formula  symmetry  functional  result
NaClO2·3H2O  P-1  r2SCAN+rVV10  conventional cell volume (Z = 2) 258.7 Å³
V16SiC4  C2/m  DFT (r2SCAN)  conventional cell volume 482.2 Å³; number of atoms in the cell 42; volume per atom 11.48 Å³
SmNdO3  Cmc21  DFT (r2SCAN)  conventional cell volume 308.8 Å³; number of atoms in the cell 20; volume per atom 15.44 Å³
ZrKF5  Immm  hybrid DFT (HSE06)  conventional cell volume (14 atoms) 289.0 Å³